Calculated properties

r²SCAN gives HfCu$_{2}$Ag in Fm$\bar{3}$m a real relative permittivity (n² − k²) at 633 nm of -8.0 and an ε$_{2}$ at 633 nm of 9.2.
r²SCAN gives RhAu$_{2}$Ga$_{8}$ in C2/m a real relative permittivity (n² − k²) at 633 nm of -19 and an ε$_{2}$ at 633 nm of 27.
r²SCAN gives Pt$_{6}$ZnGa$_{8}$ in R$\bar{3}$ a real relative permittivity (n² − k²) at 633 nm of 6.7 and an ε$_{2}$ at 633 nm of 15.
r²SCAN predicts that Sc$_{2}$Al in I4/mmm has a real relative permittivity (n² − k²) at 633 nm of -8.0 and an ε$_{2}$ at 633 nm of 15.
r²SCAN predicts that La$_{3}$RhPt$_{8}$ in R$\bar{3}$m has a real relative permittivity (n² − k²) at 633 nm of -3.2 and an ε$_{2}$ at 633 nm of 24.
r²SCAN predicts that ScPd$_{6}$As in P4/mmm has a real relative permittivity (n² − k²) at 633 nm of 6.2 and an ε$_{2}$ at 633 nm of 30.
r²SCAN gives Ca$_{2}$La$_{2}$Pd$_{3}$ in R$\bar{3}$m a real relative permittivity (n² − k²) at 633 nm of -4.8 and an ε$_{2}$ at 633 nm of 13.
r²SCAN gives NbMn4P2 in P42/mnm a real relative permittivity (n² − k²) at 633 nm of 2.0 and an ε$_{2}$ at 633 nm of 22.
r²SCAN gives TiNbPd$_{2}$ in P4/mmm a real relative permittivity (n² − k²) at 633 nm of -12 and an ε$_{2}$ at 633 nm of 17.
r²SCAN predicts that Sc$_{2}$InC in P6$_{3}$/mmc has a real relative permittivity (n² − k²) at 633 nm of 0.28 and an ε$_{2}$ at 633 nm of 12.
r²SCAN predicts that Sc$_{4}$Ir$_{5}$Al in P4/mmm has a real relative permittivity (n² − k²) at 633 nm of -5.1 and an ε$_{2}$ at 633 nm of 17.
r²SCAN predicts that Hf$_{4}$GaAlC$_{2}$ in P$\bar{6}$m2 has a real relative permittivity (n² − k²) at 633 nm of 0.98 and an ε$_{2}$ at 633 nm of 17.
r²SCAN predicts that Sr$_{2}$Ni$_{3}$PdGe$_{4}$ in P$\bar{4}$m2 has a real relative permittivity (n² − k²) at 633 nm of -7.1 and an ε$_{2}$ at 633 nm of 10.
r²SCAN predicts that NbNi6Al in P-6m2 has a real relative permittivity (n² − k²) at 633 nm of -0.60 and an ε$_{2}$ at 633 nm of 39.
r²SCAN gives SrAuGe3 in I4mm a real relative permittivity (n² − k²) at 633 nm of 2.3 and an ε$_{2}$ at 633 nm of 18.
r²SCAN gives Y$_{2}$Pd$_{3}$Cu$_{2}$ in C2/m a real relative permittivity (n² − k²) at 633 nm of -4.8 and an ε$_{2}$ at 633 nm of 13.
r²SCAN predicts that ThRh$_{2}$B$_{2}$C in I4/mmm has a real relative permittivity (n² − k²) at 633 nm of 7.1 and an ε$_{2}$ at 633 nm of 22.
r²SCAN predicts that Sc2ZrZnN in P4/mmm has a real relative permittivity (n² − k²) at 633 nm of 13 and an ε$_{2}$ at 633 nm of 16.
r²SCAN gives CrPd$_{5}$Au$_{2}$ in I4/mmm a real relative permittivity (n² − k²) at 633 nm of -9.2 and an ε$_{2}$ at 633 nm of 15.
r²SCAN gives CaMg$_{2}$Zn$_{10}$ in Fmmm a real relative permittivity (n² − k²) at 633 nm of -26 and an ε$_{2}$ at 633 nm of 26.
r²SCAN predicts that W3Rh3Pt2 in Pmmm has a real relative permittivity (n² − k²) at 633 nm of -6.7 and an ε$_{2}$ at 633 nm of 41.
r²SCAN gives RhPdBi in P4/nmm a real relative permittivity (n² − k²) at 633 nm of -7.6 and an ε$_{2}$ at 633 nm of 24.
r2SCAN+U predicts that Sr$_{3}$Mn$_{2}$RuO$_{9}$ in P$\bar{3}$m1 has a real relative permittivity (n² − k²) at 633 nm of 6.2 and an ε$_{2}$ at 633 nm of 3.6.
r2SCAN+rVV10 predicts that YCu$_{2}$Sb$_{2}$O$_{4}$Se$_{2}$ in I4/mmm has a real relative permittivity (n² − k²) at 633 nm of 8.2 and an ε$_{2}$ at 633 nm of 4.0.
r2SCAN+rVV10 predicts that CuZnSn$_{2}$As$_{4}$ in I$\bar{4}$ has a real relative permittivity (n² − k²) at 633 nm of 7.9 and an ε$_{2}$ at 633 nm of 9.2.
r²SCAN predicts that La$_{3}$Ga$_{4}$Al$_{4}$ in Immm has a real relative permittivity (n² − k²) at 633 nm of 1.6 and an ε$_{2}$ at 633 nm of 25.
r²SCAN gives Ca3Pt3Ga8 in Immm a real relative permittivity (n² − k²) at 633 nm of 1.5 and an ε$_{2}$ at 633 nm of 24.